First-principles data

With Boltzmann equation in r²SCAN+U, with Mg's mass set to 58.7, we obtain for MgNiO2 (No. 123) (temperature: 300, mass of: Mg, mass: 58.7) (remark: without scattering by spins) a mean lattice thermal conductivity at 300 K by the Boltzmann equation in r2SCAN+U, with one element's mass changed of 38.25 W/(m K), a lattice thermal conductivity in its best direction at 300 K by the Boltzmann equation in r2SCAN+U, with one element's mass changed of 39.65 W/(m K), a lattice thermal conductivity in its worst direction at 300 K by the Boltzmann equation in r2SCAN+U, with one element's mass changed of 35.45 W/(m K), a ratio of the best direction's lattice thermal conductivity to the worst's at 300 K by the Boltzmann equation in r2SCAN+U, with one element's mass changed of 1.12, a mean lattice thermal conductivity with one isotope of each element at 300 K by the Boltzmann equation in r2SCAN+U, with one element's mass changed of 39.79 W/(m K) and a lattice thermal conductivity along a at 300 K by the Boltzmann equation in r2SCAN+U, with one element's mass changed of 39.65 W/(m K).